Computed values

We ran DFT-r2SCAN on SbB3O6 (space group C2, monoclinic) (remark: signs depend on the cell's orientation) and found that its piezoelectric stress coefficient e34 is -0.55 C/m2 and its piezoelectric stress coefficient e36 is -0.17 C/m2. We ran DFT-r2SCAN on Y2Si3O3N4 (space group P-42_1m, tetragonal) (remark: signs depend on the cell's orientation) and found that its piezoelectric stress coefficient e14 is 0.42 C/m2 and its piezoelectric stress coefficient e36 is 0.10 C/m2. When CeHf7O16 (space group P1) is calculated with DFT-r2SCAN (remark: signs depend on the cell's orientation), the piezoelectric stress coefficient e11 is -0.14 C/m2, the piezoelectric stress coefficient e12 is -1.56 C/m2, the piezoelectric stress coefficient e13 is -0.92 C/m2, the piezoelectric stress coefficient e14 is 0.03 C/m2, the piezoelectric stress coefficient e15 is 0.28 C/m2 and the piezoelectric stress coefficient e16 is -0.07 C/m2. We ran DFT-r2SCAN on BaGeB2S6 (space group P1, triclinic) (remark: signs depend on the cell's orientation) and found that its piezoelectric stress coefficient e11 is -0.03 C/m2, its piezoelectric stress coefficient e12 is 0.16 C/m2, its piezoelectric stress coefficient e13 is -0.08 C/m2, its piezoelectric stress coefficient e14 is -0.05 C/m2, its piezoelectric stress coefficient e15 is -0.02 C/m2 and its piezoelectric stress coefficient e16 is -0.25 C/m2. When GaSbO4 (gallium antimonate) (space group I4_1md, tetragonal) is calculated with DFT-r2SCAN (remark: signs depend on the cell's orientation), the piezoelectric stress coefficient e15 is -0.01 C/m2, the piezoelectric stress coefficient e31 is 0.03 C/m2 and the piezoelectric stress coefficient e33 is 0.11 C/m2. When Ba4Lu6O13 (space group Iba2) is calculated with DFT-r2SCAN (remark: signs depend on the cell's orientation), the piezoelectric stress coefficient e15 is -0.15 C/m2, the piezoelectric stress coefficient e24 is -0.12 C/m2, the piezoelectric stress coefficient e31 is -0.24 C/m2, the piezoelectric stress coefficient e32 is -0.59 C/m2 and the piezoelectric stress coefficient e33 is -0.30 C/m2. We ran r2SCAN+rVV10 and r2SCAN on AlGaZnTeSe3 (space group P1, triclinic) (remark: signs depend on the cell's orientation) and found that its piezoelectric stress coefficient e11 is -0.04 C/m2, its piezoelectric stress coefficient e12 is -0.03 C/m2, its piezoelectric stress coefficient e13 is -0.02 C/m2, its piezoelectric stress coefficient e14 is 0.07 C/m2, its piezoelectric stress coefficient e15 is 0.04 C/m2 and its piezoelectric stress coefficient e16 is -0.01 C/m2. We ran DFT-r2SCAN on Al11O15N (space group P1, triclinic) (remark: signs depend on the cell's orientation) and found that its piezoelectric stress coefficient e21 is 0.14 C/m2, its piezoelectric stress coefficient e22 is 0.10 C/m2, its piezoelectric stress coefficient e23 is -0.07 C/m2, its piezoelectric stress coefficient e24 is -0.03 C/m2, its piezoelectric stress coefficient e25 is -0.01 C/m2 and its piezoelectric stress coefficient e26 is 0.01 C/m2. We ran DFT-r2SCAN on Nb2Ba6O11 (space group P1, triclinic) (remark: signs depend on the cell's orientation) and found that its piezoelectric stress coefficient e31 is -0.03 C/m2, its piezoelectric stress coefficient e32 is 0.03 C/m2, its piezoelectric stress coefficient e33 is -0.02 C/m2, its piezoelectric stress coefficient e34 is 0.06 C/m2, its piezoelectric stress coefficient e35 is -0.01 C/m2 and its piezoelectric stress coefficient e36 is 0.01 C/m2. When Rb4Al2S5 (space group Pna21) is calculated with r2SCAN+rVV10 and r2SCAN (remark: signs depend on the cell's orientation), the piezoelectric stress coefficient e15 is -0.23 C/m2, the piezoelectric stress coefficient e24 is -0.13 C/m2, the piezoelectric stress coefficient e31 is -0.03 C/m2, the piezoelectric stress coefficient e32 is -0.13 C/m2 and the piezoelectric stress coefficient e33 is 0.08 C/m2. When In6Ca2BaO12 (space group P-6, hexagonal) is calculated with DFT-r2SCAN (remark: signs depend on the cell's orientation), the piezoelectric stress coefficient e11 is -0.06 C/m2 and the piezoelectric stress coefficient e22 is 0.25 C/m2. We ran DFT-r2SCAN on Mo2BiAgO8 (space group I-4, tetragonal) (remark: signs depend on the cell's orientation) and found that its piezoelectric stress coefficient e14 is -0.44 C/m2, its piezoelectric stress coefficient e15 is -0.06 C/m2, its piezoelectric stress coefficient e31 is 1.78 C/m2 and its piezoelectric stress coefficient e36 is 0.10 C/m2.